| compound | space group | method | remark | result |
|---|---|---|---|---|
| CsBeBr3 | Cmc21 | PBEsol | - | volume of the conventional unit cell 654.8 Å³; number of atoms in the cell 20 |
| lanthanum yttriate | No. 164 | MACE-MPA-0+D3(BJ) (machine-learned potential) | - | conventional cell volume (Z = 2) 148.7 Å³; volume per atom 14.87 Å³ |
| Ag₂ZnSiTe₄ | No. 82 | HSE06+D3 | - | conventional cell volume (16 atoms) 455.2 Å³; volume per atom 28.45 Å³ |
| Zr₂FeIn | No. 123 | mBEEF | doubtful: it relaxed to a cell whose proportions differ from the given one's by over 8% | unit cell volume (4 atoms) 77.15 Å³; volume per atom 19.29 Å³ |
| Li₂CuAs | No. 216 | r2SCAN+rVV10 | - | volume of the conventional unit cell (16 atoms) 206.9 Å³ |
| rubidium tetrabromopalladate(II) | No. 139 | SCAN | - | unit-cell volume 519.9 Å³; number of atoms in the cell 14 |
| ZrNbSe₄ | No. 10 | rVV10 | - | unit-cell volume 145.0 Å³; number of atoms in the cell 6 |
| Rb2AuH5 | I4mm | r²SCAN | - | unit cell volume (16 atoms) 316.6 Å³; volume per atom 19.79 Å³ |
| chalcopyrite ZnSnP2 | I-42d | CAM-B3LYP+SOC | - | cell volume V 365.5 Å³; number of atoms in the cell 16 |
| alpha-Sr₂CrO₄ | - | r2SCAN+U | - | unit cell volume 182.7 Å³; number of atoms in the cell 14; volume per atom 13.05 Å³ |
| Co₂Pd₈Ga | No. 12 | PET-OMat-S (machine-learned potential) | - | unit cell volume 319.6 Å³; number of formula units Z 2 |
| Bi₂VSbO₈ | No. 82 | PET-OMat-S+D3(BJ) (machine-learned potential) | - | conventional cell volume 320.5 Å³; number of formula units Z 2 |
| Gd₂WO₆ | No. 19 | r²SCAN | - | cell volume (Z = 4) 484.2 Å³ |
| Ca₂Co₂CuO₅ | No. 38 | PBEsol | doubtful | unit cell volume 227.0 Å³; number of formula units Z 2; volume per atom 11.35 Å³ |
| NbHf₂Te₃SSe₂ | No. 8 | optPBE-vdW | - | unit cell volume (Z = 2) 495.9 Å³ |
| KCuP3O9 | P1 | r2SCAN+U | - | unit-cell volume 206.6 Å³; number of formula units Z 1; volume per atom 14.76 Å³ |